Computed values

- chromium(II) pyrophosphate (Cr<sub>2</sub>P<sub>2</sub>O<sub>7</sub>) (space group C2/m): r2SCAN, with a whole hole full-core-hole (FCH) O 1s photoabsorption cross section at the lowest-energy peak 1.512 Mb, position of the first O K-edge XANES peak (full core hole) 536.89 eV, energy of the first inflection in the oxygen K-edge XANES in the full core-hole (FCH) approximation 533.3 eV, photon energy of the most intense O 1s NEXAFS resonance with a full core hole 536.9 eV